{"compound": "Ag₂CaGe", "space_group": "Fm3̄m", "method": "PET-OMAD-S (machine-learned potential)", "cell volume V (16 atoms) [Å³]": 307.3}
{"compound": "MgCd₄Te₅", "space_group": "I4̄m2", "method": "r2SCAN+rVV10", "cell volume V [Å³]": 688.6, "number of formula units Z": 2, "volume per atom [Å³]": 34.43}
{"compound": "Y₆AlN₇", "space_group": "C2/m", "method": "PBE", "cell volume V (28 atoms) [Å³]": 392.6}
{"compound": "Y₄AlN₅", "space_group": "R3̄m", "method": "PBEsol", "cell volume V (hexagonal axes) [Å³]": 393.1, "number of atoms in the cell": 30}